Simulation summary

| crystal | symmetry | case | method | remark | result |
|---|---|---|---|---|---|
| GaCdAgBaPo4 | I-4 | - | HSE06+D3 | - | theoretical bandgap 0.00 eV |
| Sr4N2Te | Cmcm | - | r2SCAN+rVV10 | - | mean Bader charge on strontium atoms 1.37 e; mean Bader charge on nitrogen atoms -2.00 e; mean Bader charge on tellurium atoms -1.49 e |
| V2TaSi6 | C222 | +1.5% biaxial strain parallel to (001) | GGA-PBEsol | - | density of states within about 0.2 eV of the Fermi energy 0.473 states/eV per atom; strain energy E_s 7.372 meV/atom; mean in-plane normal stress in the tension-positive convention 5.950 GPa |
| CuAlTeSe | Cc | Se vacancy | HSE | - | (2+/0) level relative to the valence band maximum 0.34 eV; (2+/0) level's depth below the conduction band minimum 1.82 eV; acceptor ionization energy (0/−) 1.09 eV; (0/−) level's depth below the conduction band minimum 1.07 eV; (−/2−) level relative to the valence band maximum 1.61 eV; (−/2−) level's depth below the conduction band minimum 0.55 eV |
| Tl2CrCl5 | P4/mmm | - | r2SCAN+U+rVV10 | - | m_h (∥ ab) 2.4 mₑ; c-axis hole effective mass 0.72 mₑ |
| RhCrV6 | Cmmm | - | r²SCAN | - | bulk elastic modulus 179 GPa |
| Ti2Nd2O5S2 | I4/mmm | - | r2SCAN with HSE06 band edges | - | depth of the n-type pinning level below E_C -0.80 eV |
| VPbSbO6 | P312 | - | r²SCAN | - | effective mass of electrons 1.40 mₑ |
| Ca2Al2S2Se3 | P-3m1 | - | r2SCAN+D3(BJ) | - | formation energy -1.68 eV per atom |
| NiSrGe | P2_13 | - | r²SCAN | - | average Bader volume per Sr atom 19.9 Å³; average Bader volume per Ni atom 19.7 Å³; average Bader volume per Ge atom 25.6 Å³ |
| CaPbVCl6 | P-31c | - | r2SCAN+U+rVV10 | - | energy separation to the next valence band of the same spin 0.00 eV |
| amorphous La0.6Ca0.4O1.3 in contact with 4H-SiC | - | - | r2SCAN with hybrid band edges | a learned potential made the glass | valence band discontinuity (barrier for holes from 4H-SiC into La0.6Ca0.4O1.3) 2.28 eV |
| MnTl2GeTe4 | I-42m | - | PBEsol+DMFT | - | largest long-lived d-shell local moment in the paramagnetic state 4.804 Bohr magnetons; largest instantaneous d-electron local moment 4.826 Bohr magnetons |
| calcium hydride fluoride (CaHF) | P4/nmm | - | SCAN+rVV10 | - | median ħω of optical transitions 9.567 eV; energy per atom referenced to the F-43m atomic arrangement -7.470 meV/atom |
| SrCaSi | Pnma | - | r2SCAN with spin–orbit coupling | The undoped crystal's own electrons and holes change the coefficient by 10 μV/K or more up to 10¹⁸ per cm³ at 600 K and up to 10¹⁹ at 900 K, and the second set's often at heavier doping and lower temperature too. Those values, of which some even have their sign reversed, hang on the gap, and on giving electrons and holes the same relaxation time. r2SCAN usually makes a gap too narrow | intrinsic a-axis thermopower at 600 K 128 uV/K; undoped thermopower at 600 K with ∇T along b -431 uV/K; undoped thermopower at 900 K with ∇T along b -308 uV/K; intrinsic c-axis thermopower at 600 K -524 uV/K; intrinsic c-axis thermopower at 900 K -391 uV/K |
| KReF8 | P4/nmm | - | HSE | - | theoretical bandgap 3.64 eV |